Simulation summary

r²SCAN+U run on Sr2LaFe2O7 [#139] finished: transport spin polarisation = 100 %
r2SCAN meta-GGA run on Th3CmO8 [#166] finished: transport spin polarisation = 100 %
r2SCAN meta-GGA run on RbEu4F10 [I4/mmm] finished: transport spin polarisation = 100 %